Simulation summary

Calculations on La2MgZrO6 (R-3) with DFT (r2SCAN) yield a hull distance of 24 meV atom⁻¹, an E_coh of 6.81 eV atom⁻¹ and a volumetric mass density of 6.16 g/cm3.

With r2SCAN+rVV10, we obtain for Hg5At2 (C2/m) a hull distance of 9 meV atom⁻¹, a volumetric mass density of 10.51 g/cm3 and a formation energy with SOC of -0.055 eV atom⁻¹.

With r2SCAN+rVV10, we obtain for C19H18O (Cc) a hull distance of 197 meV atom⁻¹, an E_coh of 5.06 eV atom⁻¹ and a volumetric mass density of 1.26 g/cm3.

Calculations on C6H4CuN6O2 (P2_1/m) with r2SCAN+rVV10 yield a hull distance of 302 meV atom⁻¹, an E_coh of 5.03 eV atom⁻¹ and a volumetric mass density of 1.95 g/cm3.